SOGGA11 predicts that Zr2InS in R3m has an enthalpy of formation of -1.07 eV atom⁻¹.

r2SCAN predicts that CuPdPtSn in F-43m, No. 216 has a R at λ = 450 nm of 34 %, a R at λ = 550 nm of 53 %, a R at λ = 633 nm of 60 % and a R at λ = 650 nm of 61 %.